DFT results

Task: estimate the DFT (PBEsol) result for orthorhombic RuP2 (Immm).
Answer: unit-cell volume 87.55 Å³ and number of atoms in the cell 6

Task: estimate the DFT (r2SCAN) result for tetragonal RuPtNi2 (P4/mmm).
Answer: unit-cell volume (4 atoms) 49.93 Å³ and volume per atom 12.48 Å³

Q: What does TM give for Ag2Hg2TiS4 (I-42m)?
A: The unit-cell volume (Z = 2) is 392.5 Å³.

Q: What does DFT (PBEsol) give for CuAu-ordered GaAlAs2 (P-4m2)?
A: The unit-cell volume is 91.24 Å³ and the number of formula units Z is 1.

Q: What does MACE-MPA-0 (machine-learned potential) give for cubic InGa (Pm-3m)?
A: The unit-cell volume is 46.56 Å³ and the number of formula units Z is 1.

Q: What does DFT (r2SCAN) give for orthorhombic BaInAlTe4 (I222)?
A: The unit-cell volume (14 atoms) is 522.5 Å³.

Task: estimate the r2SCAN+rVV10 result for ZrPdNiGe (F-43m).
Answer: unit-cell volume 242.6 Å³ and number of atoms in the cell 16

Q: What does DFT (PBEsol) give for cubic ZrSi (Fm-3m)?
A: The unit-cell volume (Z = 4) is 152.4 Å³ and the volume per atom is 19.05 Å³.

Task: estimate the DFT (r2SCAN) result for tetragonal ZrFe2Si2 (I4/mmm).
Answer: unit-cell volume 142.6 Å³ and number of formula units Z 2

Q: What does MACE-MPA-0 (machine-learned potential) give for trigonal Sn2GeSi (P-3m1)?
A: The unit-cell volume is 226.9 Å³ and the number of formula units Z is 2.

Task: estimate the DFT (PBEsol) result for NdIrSb (I41md).
Answer: unit-cell volume (Z = 4) 281.3 Å³

Q: What does hybrid DFT (HSE06) give for hexagonal BaCaAs2 (P-6m2)?
A: The unit-cell volume is 126.0 Å³, the number of formula units Z is 1 and the volume per atom is 31.51 Å³.

Q: What does DFT (r2SCAN) give for hexagonal LaPt2Ga (P63/mmc)?
A: The unit-cell volume is 166.1 Å³ and the number of formula units Z is 2.

Q: What does DFT (PBEsol) give for BiSbSeTe2 (Cm)?
A: The unit-cell volume is 617.9 Å³ and the number of atoms in the cell is 20.

Q: What does DFT (r2SCAN) give for triclinic Sn2Ge4Si3C3 (P1)?
A: The unit-cell volume (Z = 1) is 217.1 Å³.

Task: estimate the PET-MAD-S 1.6 (machine-learned potential) result for cubic K2SnF6 (Fm-3m).
Answer: unit-cell volume 592.4 Å³ and number of formula units Z 4

Q: What does hybrid DFT (HSE06) give for tetragonal CdP2?
A: The unit-cell volume is 562.5 Å³ and the number of formula units Z is 8.

Task: estimate the DFT (r2SCAN) result for tetragonal Ba2CuZrN3 (P4mm).
Answer: unit-cell volume (Z = 2) 268.7 Å³

Q: What does DFT (r2SCAN) give for rutile SnO2 (P42/mnm)?
A: The unit-cell volume is 72.87 Å³ and the number of formula units Z is 2.

Task: estimate the DFT (r2SCAN) result for hexagonal NbBeSi (P63/mmc).
Answer: unit-cell volume (6 atoms) 77.34 Å³

Task: estimate the DFT (r2SCAN) result for rhombohedral LiIn(CO3)2 (R-3).
Answer: unit-cell volume (hexagonal axes) 297.6 Å³ and number of atoms in the cell 30

Q: What does MACE-MPA-0 (machine-learned potential) give for TiV3Si2C6 (P3m1)?
A: The unit-cell volume (12 atoms) is 137.7 Å³.

Task: estimate the SevenNet-l3i5 (machine-learned potential) result for Ba2HfMnO6 (P4/mmm) (remark: not the ground state).
Answer: unit-cell volume (Z = 1) 139.9 Å³

Task: estimate the r2SCAN+rVV10 result for Tl4SnS4 (P21/c).
Answer: unit-cell volume (36 atoms) 1016 Å³ and volume per atom 28.23 Å³